GaAl2P3 in Imm2, [100] axis strained uniaxially by +1%
functional: r2SCAN meta-GGA
distance from aluminum to the furthest atom in its first coordination sphere: 2.374 Å
mean ε_trans: -0.240 %